Computed values

Compound  Symmetry  Case  Theory  Remark  Result
ferroelectric orthorhombic HfO2  -  Y-Ta pair (Y_Hf–Ta_Hf)  r2SCAN  some electrons of Ta_Hf–Y_Hf(-4) may be the host's own; some electrons of Ta_Hf–Y_Hf(-5) may be the host's own; Ta_Hf–Y_Hf(-5) may not be converged  transition level above valence band (-4/-5) 4.86 eV
cesium lithium vanadium sulfide (Cs2LiVS4)  Fddd  hole carriers  HSE06+SOC  -  Seebeck coefficient at 600 K (doping 1e+18 per cm³) 718 μV/K; Seebeck coefficient at 600 K (doping 1e+19 per cm³) 520 μV/K; Seebeck coefficient at 600 K (doping 1e+20 per cm³) 322 μV/K; Seebeck coefficient at 600 K (doping 1e+21 per cm³) 136 μV/K
PdSe2 on PtS2  -  -  r2SCAN+rVV10  -  binding energy 15.2 meV/Å²; spacing 3.20 Å; interface dipole -0.122 eV
(NH4)2NaVF6  C2/m  -  r2SCAN+U  -  Curie Weiss temperature -0.48 K
Na3NpSb2Se6  C2/m  -  r2SCAN+rVV10  -  electron mass (along b) 0.46 m_e; electron mass (along a) 0.49 m_e; electron mass (normal to the ab plane) 12 m_e
barium indium aluminum oxide (Ba3InAl2O8)  C2/m  -  r2SCAN  -  field gradient Vzz (In) 5.27 ×10²¹ V/m²; field gradient's asymmetry (In) 0.67; quadrupole coupling size (In) 98.3 MHz; highest NQR line (In) 15.8 MHz; field gradient Vzz (Al) -0.72 ×10²¹ V/m²; field gradient's asymmetry (Al) 0.15
copper silver antimonide (CuAg3Sb4)  Cm  -  PET-OMat-S (machine-learned potential)  -  volume 22.6 Å³ per atom
La-Al-Sn compound La5Al2Sn2  Cmce  -  r2SCAN  -  resistivity times mean free path along worst axis 86.2 ×10⁻¹⁶ Ω m²
Ge5Te6  R-3m  neutral Te vacancy, Te-rich  r2SCAN+rVV10  -  formation energy 0.87 eV
potassium iron titanium oxide (KFeTi3O8)  Cm  -  r2SCAN+U  -  energy of a vacancy of O in a face 4.05 eV
SrCaSiS4  P21/m  -  r2SCAN  -  energy above hull 11 meV/atom; cohesive energy 4.69 eV/atom; density 2.86 g/cm³
AsCdNTh  R-3m  N-site S (S_N), site fraction 1/8  HSE06  -  computed widest gap near the Fermi level 0.625 eV; computed gap between filled and empty levels 0.625 eV; net spin moment of the cell 1 μB; largest spin moment on one atom 0.054 μB
Ba-Zn-Ga compound Ba6ZnGa3  P21/m  -  r2SCAN  -  volume 36.8 Å³ per atom
LiNbO3-type O3TiZn  -  Zn-site Li (Li_Zn), defect formation energy minimized over growth conditions  r2SCAN with HSE06 band edges  -  formation energy with Fermi level at valence band top (charge -1) 2.33 eV
Na2InGaSe4  I-4  (100) surface, 16.8 Å film  HSE06  -  surface ionization energy 6.11 eV
Bi4Ti3O12  Pc  -  r2SCAN  -  electron Frohlich coupling 3.35; electron polaron binding 203 meV; mean longitudinal polar phonon 59 meV